Calculated properties

At the r2SCAN with HSE06 band edges level, substitutional Si on the Ga site (Si_Ga) in AlGa7O12 [P-1, No. 2] (2i site at (0.09, 0.09, 0.7), under the growth conditions most favorable for the defect) shows a formation energy at the VBM for charge state +1 of -3.15 eV and a formation energy at the VBM for charge state 0 of 1.20 eV.

According to r2SCAN meta-GGA, AlLiSe2 [Pna21, No. 33] has a Fröhlich α (electrons) of 0.674, a stabilisation energy of the electron polaron of 33 meV, a valence-band Fröhlich constant of 1.40, a polaron binding energy for holes of 70 meV and a mean polar LO phonon energy of 49 meV.

At the r2SCAN+rVV10 with HSE06 band edges level, face-centered cubic Au(100) on a tetragonal MnO2(100) substrate (remark: this method failed a lab check: a barrier's change between two metals on one substrate) shows an n-type Schottky barrier height of 0.353 eV and a p-type Schottky barrier height of 1.42 eV.

At the PET-OMat-S+D3(BJ) (machine-learned potential) level, HgMg2Se5Zn2 [R3m, No. 160] (under uniaxial strain of +3% in the [11-20] direction, other dimensions fixed) shows a lowest Γ-point phonon frequency excluding acoustic modes (imaginary reported as negative) of 21.31 cm^-1.

At the r2SCAN with HSE06 band edges level, a S antisite on the As site (S_As) in AsAuOS [P21, No. 4] (2a (0.03, 0.75, 0.59)) shows a zero-phonon line for electron capture in charge state +1 of 1.44 eV and a classical nonradiative multiphonon (NMP) barrier for electron capture in charge state +1 of 0.08 eV.

According to r2SCAN+rVV10, AcHI [R-3m, No. 166] has a highest ν_NQR(I) of 23.2 MHz.

At the r2SCAN+rVV10 level, C16H10Cu3N7S3 [P1] shows a Cu 3d orbital occupancy per atom of 9.7, a band center ε_3d − E_VBM of occupied Cu states of -1.50 eV, a C 2p orbital occupancy per atom of 2.5, a band center ε_2p − E_VBM of occupied C states of -6.23 eV, a N 2p orbital occupancy per atom of 3.5 and a band center ε_2p − E_VBM of occupied N states of -5.88 eV.

According to HSE06 hybrid DFT, Co3F12Rb2Zn [P-1, No. 2] has a computed electronic band gap of 1.6 eV.